Calculated properties

r²SCAN+U predicts that CsInUBr₆ (P-31c) has an opposite-spin valence band edge below the VBM of 0.20 eV and an onset of opposite-spin states above the bottom of the conduction band of 0.99 eV. r²SCAN+U gives NaTlNpCl₆ (P-31c) an opposite-spin valence band edge below the VBM of 0.04 eV and an onset of opposite-spin states above the bottom of the conduction band of 0.68 eV. r²SCAN+U gives PbMn₂F₈ (I-42m) an opposite-spin valence band edge below the VBM of 1.35 eV and an onset of opposite-spin states above the bottom of the conduction band of 2.13 eV. r²SCAN+U gives Ca₂Fe₂₂O₃₃ (P1) an opposite-spin valence band edge below the VBM of 0.34 eV and an onset of opposite-spin states above the bottom of the conduction band of 0.52 eV.